Calculated properties

| Crystal | Symmetry | Theory | States at Fermi level with spin-orbit coupling [per eV per atom] |
|---|---|---|---|
| AgPt2F11 | I4/mcm | r2SCAN | 0.59 |
| La2Cu3GaSn4 | P-4m2 | r2SCAN | 0.24 |